Simulation summary

chalcopyrite CuInS2 (I-42d) | r2SCAN | cell volume 339.4 Å³ | number of formula units Z 4
CaO₆Sn₂Sr (No. 26) | r2SCAN | cell volume 256.8 Å³ | number of atoms in the cell 20 | volume per atom 12.84 Å³
Mg8RuRh3Ir2Au2 (Pm) | r2SCAN | cell volume (16 atoms) 243.0 Å³ | volume per atom 15.19 Å³
C₆H₁₈FeHgN₄S₅Sb₂ (No. 2) | r²SCAN+rVV10 | cell volume (74 atoms) 858.4 Å³
AgMoO₃ (No. 221) | PBE | cell volume (Z = 1) 60.73 Å³
CdPbSn₂Te₄ (No. 10) | LDA | cell volume (Z = 1) 236.5 Å³
BrNZr (No. 166) | HSE06+D3 | cell volume (hexagonal axes, 18 atoms) 322.7 Å³
GeS₈Si₃ (No. 81) | r²SCAN+rVV10 | cell volume 265.2 Å³ | number of formula units Z 1
Al₄CuPt (No. 97) | EAM (force field) | cell volume (12 atoms) 194.3 Å³
PTiV (No. 59) | MACE-MPA-0 (machine-learned potential) (remark: doubtful) | cell volume 79.04 Å³ | number of formula units Z 2
β-NaS | PBEsol+D3 | cell volume 166.1 Å³ | number of atoms in the cell 8
Pd₂RhScSn₃Y₂ (No. 38) | r2SCAN | cell volume (Z = 2) 372.4 Å³ | volume per atom 20.69 Å³
BAs (P63/mmc) | r²SCAN+rVV10 | cell volume (Z = 2) 73.50 Å³
InRbS₂ (No. 15) | BLYP | cell volume (Z = 16) 2122 Å³
Sr2Ca2SnGe (Pmn21) | vdW-DF-C09 | cell volume 381.0 Å³ | number of formula units Z 2
PdSi (No. 129) | PBEsol | cell volume 55.93 Å³ | number of formula units Z 2
AsCu₃S₂Se₂ (No. 35) | r²SCAN+D4 | cell volume (16 atoms) 311.8 Å³
Na₂SbScTe₄ (No. 10) | PBEsol | cell volume 236.5 Å³ | number of formula units Z 1
Cl₃Ti (No. 2) | r²SCAN+U | cell volume (16 atoms) 419.7 Å³
CuO₂Zn (No. 156) | PBE | cell volume (8 atoms) 96.72 Å³
O₆SrV₂ (No. 62) | r²SCAN+rVV10 | cell volume 441.0 Å³ | number of atoms in the cell 36
InBiO4 (Cmmm) | PBEsol | cell volume 161.1 Å³ | number of atoms in the cell 12
BaNa₂O₂ (No. 164) | r2SCAN | cell volume (Z = 1) 84.10 Å³
BeCuGaTe3 (Cc) | PBEsol | cell volume 603.5 Å³ | number of formula units Z 4